Compound & Space group & Theory & Unit cell volume [Å³] & Number of atoms in the cell & Volume per atom [Å³] \\
\hline
TiCo$_{2}$Bi & Fm$\bar{3}$m & LDA & 221.8 & 16 & 13.86 \\